Simulation summary

Mo3Se5S, sheet by AM05 (remark: doubtful: it includes the strain energy of another functional's geometry) -> energy of mixing from MoSe2 and MoS2 as such sheets 0.062 meV/atom